Calculated properties

Sr2SeCl2 (R-3m) was studied in r²SCAN+rVV10 shifted to the HSE06 gap, where its onset of direct absorption at 1 per μm equals 4.74 eV, its calculated onset above band gap equals 0.30 eV, its onset of direct absorption at 10 per μm equals 4.81 eV, its direct absorption at 589 nm equals 0.00 per μm and its efficiency of an ideal solar cell 0.5 μm thick by direct absorption equals 0.0 %. Within r²SCAN shifted to the HSE06 gap, NaClO4·H2O (C2/c) is found to have an onset of direct absorption at 1 per μm of 8.43 eV, a calculated onset above band gap of 0.85 eV, an onset of direct absorption at 10 per μm of 9.41 eV, a direct absorption at 589 nm of 0.00 per μm and an efficiency of an ideal solar cell 0.5 μm thick by direct absorption of 0.0 %. Rb3SmDy2S6 (C2/m) was studied in r²SCAN+rVV10 shifted to the HSE06 gap (remark: 4f levels left out), where its onset of direct absorption at 1 per μm equals 3.79 eV, its calculated onset above band gap equals 0.62 eV, its onset of direct absorption at 10 per μm equals 3.87 eV, its direct absorption at 589 nm equals 0.00 per μm and its efficiency of an ideal solar cell 0.5 μm thick by direct absorption equals 0.3 %. Within r²SCAN shifted to the HSE06 gap, trigonal F₉HgRb₃Zn₂ (P-3m1, no. 164) is found to have an onset of direct absorption at 1 per μm of 5.26 eV, a calculated onset above band gap of 1.02 eV, an onset of direct absorption at 10 per μm of 6.21 eV, a direct absorption at 589 nm of 0.00 per μm and an efficiency of an ideal solar cell 0.5 μm thick by direct absorption of 0.0 %.